Calculated properties

| Compound | System | measured | Functional | Remark | Result |
|---|---|---|---|---|---|
| Ti9Se2 (010) (Pbam) on AlN (10-10) (P6_3mc) | - | - | r2SCAN+rVV10 with HSE06 band edges | this method failed a lab check: a barrier's change between two metals on one substrate | electron Schottky barrier 2.30 eV; hole Schottky barrier 3.34 eV |
| Ti3SiC2/InP (100) stack | - | - | r2SCAN with HSE06 band edges | this method failed a lab check: a barrier's change between two contacts on one III–V crystal; this method failed a lab check: a barrier's change between two nitrides or other such compounds on Si or Ge | electron Schottky barrier 0.15 eV; hole Schottky barrier 1.19 eV |
| monolayer ZrSe3/TiN (100) interface | - | - | r2SCAN+rVV10 with HSE06 band edges | the sheet didn't stay whole; this method failed a lab check: a barrier's change between two contacts, against spectra | electron Schottky barrier 0.332 eV; hole Schottky barrier 0.892 eV |
| Sb(0001) on ZnF2(110) (rutile structure) | - | - | r2SCAN+rVV10 with HSE06 band edges | - | electron Schottky barrier 0.93 eV |
| As (0001) (R-3m) on InGaO3 (0001) (P6_3/mmc) | - | - | r2SCAN+rVV10 with HSE06 band edges | this method failed a lab check: a barrier's change between two metals on one substrate | electron Schottky barrier -0.29 eV; hole Schottky barrier 3.59 eV |
| HfN/β-Ga2O3 (001) stack | - | - | r2SCAN with HSE06 band edges | this method failed its lab check | electron Schottky barrier -0.14 eV; hole Schottky barrier 4.33 eV |
| VNi3/AlN (10-10) stack | - | - | r2SCAN with HSE06 band edges | this method failed its lab check | electron Schottky barrier 2.78 eV; hole Schottky barrier 2.82 eV |
| Al (111) in contact with Al2O3 (0001) (corundum structure) | - | Al on Al2O3: Schottky barrier for electrons = 2 eV (passive or anodic film on its parent metal, in electrolyte, internal photoemission) | r2SCAN+rVV10 with HSE06 band edges | - | electron Schottky barrier 4.41 eV |
| Fm-3m Al(110) on P-4m2 Ga2AsP(100) [zincblende (110)] | - | - | r2SCAN+rVV10 with HSE06 band edges | this method failed a lab check: a barrier's change between two metals on one substrate | electron Schottky barrier 1.20 eV; hole Schottky barrier 0.564 eV |
| film of Ga0.9Sr0.1O1.45 on GaN | - | - | r2SCAN with hybrid band edges | a learned potential made the glass; this method failed a lab check: barrier for electrons | conduction band offset (Ga0.9Sr0.1O1.45 minus GaN) 0.605 eV |
| W (110) in contact with ZnGa2O4 (001) (spinel structure) | - | - | r2SCAN+rVV10 with HSE06 band edges | - | electron Schottky barrier 0.81 eV |
| Sr (001) in contact with La2O3 (0001) (A-type sesquioxide structure) | - | - | r2SCAN+rVV10 with HSE06 band edges | - | electron Schottky barrier 0.754 eV |
| CaGe/β-Ga2O3 (100) stack | - | - | r2SCAN with HSE06 band edges | this method failed its lab check | electron Schottky barrier 0.02 eV; hole Schottky barrier 4.16 eV |
| R-3m PtCoO2(01-12) on I41/amd NbBO4(100) | - | - | r2SCAN+rVV10 with HSE06 band edges | this method failed a lab check: a barrier's change between two metals on one substrate | electron Schottky barrier 0.82 eV; hole Schottky barrier 3.49 eV |
| Ga substituting for Si at the C49-TiSi2(131)/Si(111) interface | 1.3×10¹⁴ atoms/cm² | - | HSE06 hybrid DFT | an idealized interface; the same calculation in r2SCAN failed its lab check | barrier height for electrons (ΦB,n) 0.86 eV; p-type SBH 0.29 eV |
| Pt3Zn/AlN (0001) stack | - | - | r2SCAN with HSE06 band edges | this method failed its lab check | electron Schottky barrier 3.27 eV; hole Schottky barrier 2.34 eV |
| ScSi/GaSb (110) stack | - | - | r2SCAN with HSE06 band edges | this method failed a lab check: a barrier's change between two contacts on one III–V crystal; this method failed a lab check: a barrier's change between two nitrides or other such compounds on Si or Ge | electron Schottky barrier 0.28 eV; hole Schottky barrier 0.26 eV |
| Nb5N6 (10-12) (P6_3/mcm) on AlF3 (01-12) (R-3c) | - | - | r2SCAN+rVV10 with HSE06 band edges | this method failed a lab check: a barrier's change between two metals on one substrate | electron Schottky barrier 3.20 eV; hole Schottky barrier 7.54 eV |
| ZrGa2/AlGaN2 (0001) stack | - | - | r2SCAN with HSE06 band edges | this method failed its lab check | electron Schottky barrier 1.54 eV; hole Schottky barrier 2.64 eV |
| YbIn (110) (Pm-3m) on GaP (110) (F-43m) | - | - | r2SCAN+rVV10 with HSE06 band edges | this method failed a lab check: a barrier's change between two metals on one substrate | electron Schottky barrier 1.03 eV; hole Schottky barrier 1.18 eV |
| YSi2 (10-11) (P6/mmm) on InGaN2 (100) (Pmc2_1) [wurtzite (11-20)], coincidence cell 2 | - | - | r2SCAN+rVV10 with HSE06 band edges | this method failed a lab check: a barrier's change between two metals on one substrate | electron Schottky barrier -0.0632 eV; hole Schottky barrier 1.66 eV |
| film of P2Zr2O9 on 4H-SiC | - | - | r2SCAN with hybrid band edges | a learned potential made the glass; this method failed a lab check: barrier for electrons | conduction band offset (P2Zr2O9 minus 4H-SiC) 1.89 eV |
| YPd3 (100) (Pm-3m) on GeTe (100) (Fm-3m) | - | - | r2SCAN+rVV10 with HSE06 band edges | this method failed a lab check: a barrier's change between two metals on one substrate | electron Schottky barrier 0.49 eV; hole Schottky barrier -0.21 eV |
| Ce (001) in contact with KMgF3 (110) (cubic perovskite structure) | - | - | r2SCAN+rVV10 with HSE06 band edges | - | electron Schottky barrier 2.03 eV |